{"compound": "rhombohedral Br4InLa", "space_group": "R-3m, no. 166", "method": "r2SCAN+rVV10", "quadrupole coupling size (In) [MHz]": 32.6, "highest NQR line (In) [MHz]": 5.44}
{"compound": "monoclinic C10H10ClNO", "space_group": "P2_1, no. 4", "method": "r2SCAN+rVV10", "electrons per atom (filled shells, C 2p)": 2.8, "band centre from the valence band top (filled shells, C 2p) [eV]": -5.39, "electrons per atom (filled shells, H 1s)": 0.6, "band centre from the valence band top (filled shells, H 1s) [eV]": -6.01, "electrons per atom (filled shells, O 2p)": 4.7, "band centre from the valence band top (filled shells, O 2p) [eV]": -4.96}
{"compound": "orthorhombic BaSc2Te4", "space_group": "Cmcm, no. 63", "method": "r2SCAN+rVV10", "computed least direct gap [eV]": 0.83, "computed band gap with spin-orbit coupling [eV]": 0.14}
{"compound": "monoclinic Ca3Ga2Pd4", "space_group": "C2/m, no. 12", "method": "r2SCAN", "formation energy [eV/atom]": -0.77}
{"compound": "a-Hf0.1667Si0.1667O0.6667", "system": "Sb_Hf, average over sites", "method": "HSE06", "remark": "this method missed its lab check; a learned potential made the glass", "vertical level above valence band (charge -1 to 0) [eV]": 0.75, "vertical level below conduction band (charge -1 to 0) [eV]": 5.19}
{"compound": "orthorhombic Al3Ti3Zr2", "space_group": "F222, no. 22", "method": "r2SCAN", "formation energy [eV/atom]": -0.32}
{"compound": "tetragonal PdRuSb2Ti2", "space_group": "I-42d, no. 122", "method": "r2SCAN", "elastic constant (C11) [GPa]": 211, "elastic constant (C12) [GPa]": 112, "elastic constant (C13) [GPa]": 113, "elastic constant (C33) [GPa]": 215, "elastic constant (C44) [GPa]": 62.5, "elastic constant (C66) [GPa]": 59.6}
{"compound": "CsTl2MoCl8", "space_group": "P2/m", "method": "r2SCAN+U+rVV10", "band centre from the valence band top (filled shells, Mo 4d) [eV]": -3.16, "electrons per atom (filled shells, Cl 3p)": 5.4, "band centre from the valence band top (filled shells, Cl 3p) [eV]": -2.57}
{"compound": "Sc2ZrPtO", "space_group": "P4/mmm", "method": "r2SCAN", "states at the Fermi level per eV per atom of its element (Sc 3d)": 0.95, "states at the Fermi level per eV per atom of its element (Zr 4d)": 0.84, "states at the Fermi level per eV per atom of its element (Pt 5d)": 0.37, "states at the Fermi level per eV per atom of its element (O 2p)": 0.018}
{"compound": "triclinic C4H10N3O5P", "space_group": "P-1, no. 2", "method": "r2SCAN+rVV10 shifted to the HSE06 gap", "refractive index at 589 nm (at 31° from c)": 1.48, "refractive index at 589 nm (at 22° from a)": 1.71, "refractive index at 589 nm (at 50° from b)": 1.80}
{"compound": "tetragonal FeGe2LaRu", "space_group": "I-4m2, no. 119", "system": "C_i[0], pure-element reservoirs, 25-atom supercell", "method": "SOGGA", "remark": "doubtful: it includes the strain energy of another functional's geometry", "formation energy [eV]": 1.07}
{"compound": "double perovskite Ba2NiO6W", "method": "PBE", "longitudinal speed of sound [km/s]": 5.30, "transverse speed of sound [km/s]": 2.91, "Debye temperature [K]": 404}
{"compound": "Sc2RhGa8", "space_group": "P4/mmm", "method": "r2SCAN", "volume [Å³/atom]": 16.8}
{"compound": "C2/c BiO2(111) on R-3m MgAl2Se4(0001)", "method": "r2SCAN+rVV10 with HSE06 band edges", "valence offset (film less substrate) [eV]": -1.52, "conduction offset (film less substrate) [eV]": -1.17}
{"compound": "K3Tl2InI6", "space_group": "C2/m", "method": "r2SCAN+rVV10", "energy above hull [meV/atom]": 25, "cohesive energy [eV/atom]": 2.72, "density [g/cm³]": 4.56, "formation energy with spin-orbit coupling [eV/atom]": -1.111}
{"compound": "monoclinic C20H12F4N2", "space_group": "P2_1/c, no. 14", "method": "r2SCAN+rVV10", "computed least direct gap [eV]": 2.11}
{"compound": "BaGa2SiS6", "space_group": "P1", "method": "G0W0 from r2SCAN", "computed excess of the least direct gap over the band gap by G0W0, before the exciton [eV]": 0.13}
{"compound": "Sr3Ga4O9", "space_group": "P-1", "system": "Si on Ga's site, site 2i at 0.25 0.75 0.44, in the growth that favours it most", "method": "r2SCAN with HSE06 band edges", "formation energy with Fermi level in mid gap [eV]": -0.57}
{"compound": "Fm-3m PbS(100)/R-3m NaRhO2(10-14) interface", "method": "r2SCAN+rVV10", "work of separation [J/m²]": 0.926, "shortest distance across [Å]": 2.48, "interface dipole [eV]": 0.0215}
{"compound": "orthorhombic LaS3Sc", "space_group": "Pnma, no. 62", "method": "r2SCAN", "rms displacement along one axis at 298 K (La) [Å]": 0.098, "rms displacement along one axis at 298 K (Sc) [Å]": 0.086, "rms displacement along one axis at 298 K (S) [Å]": 0.096}
{"compound": "Sr2YbReO6", "space_group": "Fm-3m", "method": "r2SCAN", "log moment slope with log volume": -0.33, "hydrostatic bulk modulus [GPa]": 152}
{"compound": "triclinic C19H14FeNO3Re", "space_group": "P-1, no. 2", "method": "r2SCAN+rVV10", "mean Bader charge (N) [e]": -1.30, "mean Bader charge (H) [e]": 0.09, "mean Bader charge (Re) [e]": 1.29, "mean Bader charge (Fe) [e]": 0.84, "mean Bader charge (C) [e]": 0.08, "mean Bader charge (O) [e]": -1.22}
{"compound": "Sr2CaCu2O4Cl2", "space_group": "I4/mmm", "method": "HSE06", "sizes of the largest moments within atomic spheres (Cu) [μB]": 0.66}
{"compound": "monoclinic AuCu2Ga2", "space_group": "C2/m, no. 12", "method": "r2SCAN", "interband ε2 (3 eV)": 12, "interband ε2 (5 eV)": 5.5}
{"compound": "hexagonal BiC2Hf4Sb", "space_group": "P-6m2, no. 187", "method": "r2SCAN", "elastic constant (C11) [GPa]": 207, "elastic constant (C12) [GPa]": 126, "elastic constant (C13) [GPa]": 95.5, "elastic constant (C33) [GPa]": 249, "elastic constant (C44) [GPa]": 94.3}
{"compound": "P-3m1 Ag2BaS2(0001)/C2/c ZrMo2O8(20-1) interface", "method": "r2SCAN+rVV10", "work of separation [J/m²]": 0.570, "shortest distance across [Å]": 2.45, "interface dipole [eV]": -1.24}
{"compound": "orthorhombic SSeY", "space_group": "Immm, no. 71", "system": "negative charge carriers (e⁻)", "method": "HSE06 + SOC", "Seebeck coefficient at 300 K (doping 1e+18 per cm³) [μV/K]": -591, "Seebeck coefficient at 300 K (doping 1e+19 per cm³) [μV/K]": -393, "Seebeck coefficient at 300 K (doping 1e+20 per cm³) [μV/K]": -199, "Seebeck coefficient at 300 K (doping 1e+21 per cm³) [μV/K]": -46}
{"compound": "orthorhombic Ba6H26Mg7", "space_group": "Immm, no. 71", "method": "r2SCAN", "elastic constant (C11) [GPa]": 86.5, "elastic constant (C12) [GPa]": 14.7, "elastic constant (C13) [GPa]": 30.2, "elastic constant (C22) [GPa]": 79.1, "elastic constant (C23) [GPa]": 27.5, "elastic constant (C33) [GPa]": 50.5}
{"compound": "L12 AlNi3", "system": "+2% [001] uniaxial strain", "method": "vdW-DF2", "volume [Å³/atom]": 12.1}
{"compound": "triclinic CsMoO8V2", "space_group": "P-1, no. 2", "method": "r2SCAN+U", "volume [Å³/atom]": 18.2}
{"compound": "cubic Cl15RuZr6", "space_group": "Im-3m, no. 229", "method": "r2SCAN+rVV10", "plasma frequency [eV]": 1.11, "rms Fermi velocity [×10⁵ m/s]": 1.64, "resistivity times mean free path [×10⁻¹⁶ Ω m²]": 68.5, "spin polarisation of current [%]": -96}
{"compound": "Na3NdSc2Te6", "space_group": "C2/m", "system": "Zr on Nd's site, in the growth that favours it most", "method": "r2SCAN+rVV10 with HSE06 band edges", "formation energy with Fermi level at valence band top (charge +1) [eV]": -0.93, "formation energy with Fermi level at valence band top (charge 0) [eV]": 0.09, "formation energy with Fermi level at valence band top (charge -1) [eV]": 1.48}